r2SCAN+rVV10 predicts that Ag(001) on a Li3PO4(110) substrate has an interfacial distance of 2.43 angstrom.
SOGGA11 predicts that CaGeMg (space group No. 189) (+0.8% strain applied along the [0001] axis) has a volume of 25.0 A^3/atom.